Computed values

With PBEsol, we obtain for pyrite-type ZnO2 a unit cell volume of 116.0 Å³ and a number of atoms in the cell of 12.

With MS1, we obtain for Ag8Al3 in C2/m, No. 12 a unit cell volume (22 atoms) of 358.6 Å³.

Calculations on CaFe2O4-type SrIn2O4 with r²SCAN+rVV10 yield a unit cell volume (Z = 4) of 368.2 Å³.

Calculations on La3MgC in Pm-3m, No. 221 with r²SCAN yield a unit cell volume of 149.1 Å³, a number of formula units Z of 1 and a volume per atom of 29.82 Å³.